Computed values

Q: What does HSE06+D3(BJ) give for monoclinic C6F4S4 (space group P21/c)?
A: The electron effective mass m* is 1.31 m₀.